First-principles data

1. CsSr2SbO (space group P4/mmm): vdW-DF-C09 cell volume (5 atoms) 145.6 Å³
2. CoHfO3 (space group P63cm): r²SCAN+U unit cell volume (Z = 6) 345.9 Å³
3. gamma-Zn3(PO4)2 (space group P21/c): r2SCAN unit cell volume (Z = 2) 319.0 Å³, volume per atom 12.27 Å³
4. TlAuPd2 (space group Fm-3m, #225): PBEsol unit cell volume (Z = 4) 268.6 Å³, volume per atom 16.79 Å³
5. TaCu5 (space group P4/mmm): WC unit cell volume 75.68 Å³, number of formula units Z 1
6. CoTiLiNaO4 (space group Cm, #8): PBE volume of the conventional unit cell 162.5 Å³, number of atoms in the cell 16
7. GaLa3O (space group Pm-3m, #221): PBEsol cell volume V (5 atoms) 120.6 Å³
8. CdPb3Te4 (space group R-3m, #166): r2SCAN cell volume (hexagonal axes, Z = 3) 793.4 Å³
9. ZrSi2 (space group Cmcm): PBEsol unit cell volume (12 atoms) 195.7 Å³
10. Al3Ag3Co2 (space group P4/mmm, #123): LDA volume of the unit cell (Z = 1) 108.4 Å³
11. B2 ScCd (space group Pm-3m): r2SCAN unit-cell volume 43.85 Å³, number of formula units Z 1
12. Ti3Ag (space group P63/mmc): EAM (force field) unit cell volume 143.7 Å³, number of formula units Z 2, volume per atom 17.96 Å³
13. Ga2PdO5 (space group C2/m, #12): r2SCAN cell volume (Z = 20) 1787 Å³, volume per atom 11.17 Å³
14. Al2ZnNaN3 (space group P63/mmc, #194): r2SCAN unit cell volume (14 atoms) 159.7 Å³
15. K2IrBr6 (space group Fm-3m): PET-OMat-S (machine-learned potential) cell volume (Z = 4) 1157 Å³
16. NiRh5 (space group P4/mmm, #123): r2SCAN cell volume V 79.23 Å³, number of formula units Z 1
17. AlGa5P3As3 (space group Cm, #8): GFN1-xTB (tight binding) unit cell volume (Z = 2) 548.4 Å³
18. Ag2Si (space group R-3m, #166): optB88-vdW volume of the conventional unit cell (hexagonal axes) 321.2 Å³, number of formula units Z 6
19. ZnZr4Hf (space group P4/mmm, #123): PET-MAD-S 1.6 (machine-learned potential) cell volume V 129.9 Å³, number of formula units Z 1
20. Al6Ga3InSc2P12 (space group P1, #1): PET-OMat-S (machine-learned potential) unit cell volume 533.2 Å³, number of formula units Z 1
21. Cu2BiYO2S2 (space group P4mm, #99): r2SCAN unit cell volume 124.6 Å³, number of formula units Z 1
22. Mo2SrO7 (space group Cmme, #67): r2SCAN unit cell volume (Z = 4) 697.2 Å³
23. NiMn (space group Amm2, #38): MEAM (force field) unit cell volume 46.92 Å³, number of formula units Z 2
24. delafossite copper(I) ferrite (space group R-3m, #166): PBE cell volume (hexagonal axes, Z = 3) 139.2 Å³, volume per atom 11.60 Å³